B1 Fe6 Si2 (P-62m)
functional: phonons alone in PBEsol, with the spins held in order, at 300 K
electron MFP for e-ph scattering ℓ_e-ph(300 K): 8.5 nm
phonon-limited electrical resistivity at 300 K: 27.17 μΩ·cm